| Crystal | Symmetry | Theory | Remark | Result |
|---|---|---|---|---|
| Cs4ZnCdSb2H2 | Pm | AM05 | - | unit cell volume 370.2 Å³; number of atoms in the cell 10; volume per atom 37.02 Å³ |
| Y2CdF8 | C2/m | DFT-r2SCAN | - | unit cell volume (22 atoms) 266.4 Å³; volume per atom 12.11 Å³ |
| Ta3NbO8F4 | Pmm2 | SevenNet-0 (machine-learned potential) | - | unit cell volume 251.4 Å³; number of formula units Z 1; volume per atom 15.71 Å³ |
| Cu3NbSe3S | R3m | PET-OMat-S (machine-learned potential) | - | unit cell volume (hexagonal axes, Z = 3) 541.1 Å³; volume per atom 22.55 Å³ |
| MnFePt4Ni4 | P2/m | r2SCAN+rVV10 | not the ground state | unit cell volume 131.0 Å³; number of formula units Z 1; volume per atom 13.10 Å³ |
| Nb3Mo | Fmmm | DFT-r2SCAN | - | unit cell volume 552.6 Å³; number of formula units Z 8; volume per atom 17.27 Å³ |
| Ta4Co8Al3Ag | I4/mmm | PET-OMat-S (machine-learned potential) | - | unit cell volume 427.5 Å³; number of atoms in the cell 32 |
| alpha-PbO2-type germanium(IV) oxide | Pbcn | DFT-r2SCAN | - | unit cell volume (Z = 4) 110.1 Å³; volume per atom 9.171 Å³ |
| WSi2 (tungsten silicide) | Fm-3m | DFT-PBEsol | - | unit cell volume (Z = 4) 199.2 Å³; volume per atom 16.60 Å³ |
| TiNiP2S6 | C2 | vdW-DF-cx | - | unit cell volume 379.2 Å³; number of atoms in the cell 20 |
| LaYGa2 | Amm2 | SevenNet-l3i5 (machine-learned potential) | - | unit cell volume 209.8 Å³; number of atoms in the cell 8 |
| CuIrF6 | C2/c | DFT-r2SCAN | - | unit cell volume (Z = 4) 386.2 Å³ |
| CaSe7O15 | Pm | r2SCAN+rVV10 | - | unit cell volume 328.4 Å³; number of formula units Z 1 |
| Mn2ZnAs2 | P-4m2 | r2SCAN+rVV10 | - | unit cell volume 98.95 Å³; number of atoms in the cell 5 |
| Pb3ZrTi2O9 | P4/mmm | SevenNet-0 (machine-learned potential) | - | unit cell volume 201.0 Å³; number of atoms in the cell 15 |
| C40 NbSi2 | P6222 | optB86b-vdW | - | unit cell volume (9 atoms) 132.1 Å³ |
| GeSiN2O | Cc | DFT (LDA) | - | unit cell volume 253.6 Å³; number of atoms in the cell 20 |
| Cu4SnSiSe2Te4 | Cm | DFT-r2SCAN | - | unit cell volume 612.1 Å³; number of atoms in the cell 24 |
| Ba2SrCaC4O12 | Pm | DFT-HSE06 | - | unit cell volume (20 atoms) 283.2 Å³; volume per atom 14.16 Å³ |
| chalcopyrite CdSnAs2 | I-42d | B3LYP | - | unit cell volume (Z = 4) 478.2 Å³ |
| Al3As2Sb | Imm2 | PET-OMat-S (machine-learned potential) | - | unit cell volume 307.3 Å³; number of formula units Z 2 |
| Hf3Ge3N8 | R3 | PET-MAD-S 1.6 (machine-learned potential) | - | unit cell volume (hexagonal axes) 556.9 Å³; number of atoms in the cell 42 |
| Zr4Sb3 | I-43d | DFT-r2SCAN | - | unit cell volume 645.1 Å³; number of atoms in the cell 28; volume per atom 23.04 Å³ |
| Zr2Br3Cl5 | P1 | PBE+D3(BJ) | - | unit cell volume 295.9 Å³; number of atoms in the cell 10; volume per atom 29.59 Å³ |
| SrAg2Te2 | C2/c | r2SCAN-L | - | unit cell volume 625.7 Å³; number of atoms in the cell 20 |
| AuS3O9F3 | P21/c | HSE06+D3 | - | unit cell volume (Z = 4) 944.6 Å³ |
| InGaPSb | R3m | DFT-PBE | - | unit cell volume (hexagonal axes) 341.0 Å³; number of atoms in the cell 12 |
| Zr6GeP2 | P-62m | DFT-PBEsol | - | unit cell volume 168.2 Å³; number of atoms in the cell 9 |
| wurtzite gallium(III) antimonide | P63mc | PET-OMat-S (machine-learned potential) | - | unit cell volume (4 atoms) 120.2 Å³; volume per atom 30.04 Å³ |
| SrPdAs | Cmcm | DFT-r2SCAN | - | unit cell volume (12 atoms) 284.7 Å³ |
| Lu8Hf3Se18 | C2 | r2SCAN+rVV10 | - | unit cell volume 3043 Å³; number of formula units Z 4; volume per atom 26.23 Å³ |
| La16Ni7GaO24F16 | P-1 | r2SCAN+U | - | unit cell volume (64 atoms) 865.9 Å³; volume per atom 13.53 Å³ |